Simulation summary

compound; space group; functional; remark; result
ScCoCuAl5; #107; PBEsol; -; net moment 0.00 μB/formula unit
PbPtCl4; #36; HSE06; -; magnetic moment 0.00 μB per formula unit
SrMg8Cd23Se32; #111; HSEsol; -; total spin moment per formula unit 0.00 μB
Ca4Ta2O9; P-3c1; HSE06; -; net moment 0.00 μB per formula unit
pyrite-type ZnSe2; -; r2SCAN; -; magnetic moment 0.00 μB/formula unit
Hf2TiAl; #225; MN12-SX; another spin order may be lower; total spin moment 2.97 μB/formula unit
Gd2IrO5; P42/m; r2SCAN; the magnetic order is undecided; total magnetic moment per formula unit 1.00 μB
CuAlSi2O6; #15; r2SCAN; -; net moment 0.00 μB per formula unit
1T-CrTe2; #164; optB88-vdW; -; magnetic moment per formula unit 2.47 μB
Ca26MnF54; #225; r2SCAN; the magnetic order is undecided; net magnetic moment per formula unit 5.00 μB
Ni3Cu; #139; r2SCAN; -; magnetic moment 1.91 μB per formula unit
Li6PCl3; #156; PBE; -; net magnetic moment 0.00 μB per formula unit
RbFeS2; #15; r2SCAN; -; total magnetic moment 0.00 μB per formula unit
RuNbO4; #65; revPBE; -; total spin moment per formula unit 0.38 μB
BaCd(CO3)2; #167; HSE06; -; total spin moment 0.00 μB per formula unit
Ba2NiGa; #160; PBEsol; -; magnetic moment 0.00 μB/formula unit
BaIrN; #123; PBE+D3; -; net moment per formula unit 0.00 μB
Cs2FeCoF6; P-3m1; r2SCAN; another spin order may be lower; magnetic moment 7.0 μB per formula unit
CsTlTe; Pnma; r2SCAN; -; total magnetic moment per formula unit 0.00 μB
Sc5Mg4Ga; P4/mmm; r2SCAN; -; total magnetic moment 0.29 μB per formula unit
CuFe(CO3)2; P21; r²SCAN+U+rVV10; -; net moment per formula unit 0.00 μB
RbHf2TaN4; #187; r²SCAN+rVV10; -; magnetic moment per formula unit 0.00 μB
Sr2CuRhO5; Cmc21; r2SCAN; -; magnetic moment per formula unit 0.00 μB
Ni5Pt; #123; r2SCAN; -; magnetic moment per formula unit 4.07 μB